Computed values

| Crystal | Space group | Functional | Result |
|---|---|---|---|
| PtAg$_{2}$ intermetallic | Cmcm | EAM (force field) | volume of the conventional unit cell 188.8 Å³; number of atoms in the cell 12 |
| Be$_{2}$Mg$_{2}$Se$_{3}$Te | R3m | rSCAN | volume of the conventional unit cell (hexagonal axes) 554.1 Å³; number of formula units Z 3 |
| Zr$_{3}$Se$_{4}$Te$_{2}$ | P$\bar{3}$m1 | rVV10 | volume of the conventional unit cell 250.7 Å³; number of formula units Z 1; volume per atom 27.86 Å³ |
| Ca$_{2}$Ag$_{2}$SeTeF$_{2}$ | P4mm | r²SCAN | volume of the conventional unit cell 156.9 Å³; number of formula units Z 1 |
| PrNiSbO$_{6}$ | P312 | r²SCAN | volume of the conventional unit cell 115.1 Å³; number of formula units Z 1; volume per atom 12.79 Å³ |
| LaCrPO$_{6}$ | Cc | r2SCAN+U | volume of the conventional unit cell (36 atoms) 418.3 Å³ |
| LaW6N9 | P-62m | r²SCAN | volume of the conventional unit cell 194.2 Å³; number of atoms in the cell 16 |
| ZnAlON | Pmc21 | HSE | volume of the conventional unit cell (Z = 2) 88.48 Å³ |